PBE run on AsFe3O7 (R3m, #160) finished: unit-cell volume (hexagonal axes) = 421.5 Å³, number of atoms in the cell = 33, volume per atom = 12.77 Å³
r2SCAN run on B3 MgO finished: unit-cell volume = 94.54 Å³, number of atoms in the cell = 8, volume per atom = 11.82 Å³